DFT results

1. Ni2Ge3O8 in C2/m: r²SCAN+U and HSE06 highest polar longitudinal frequency 764 cm-1
2. MnO2Se2Y2 in P-4m2, no. 115: r²SCAN and HSE06 highest polar longitudinal frequency 592 cm-1
3. LuNbO4 in C2/m: r2SCAN highest polar longitudinal frequency 970 cm-1
4. CaAg2SiSe4 in I222: r²SCAN and r²SCAN+rVV10 highest polar longitudinal frequency 425 cm-1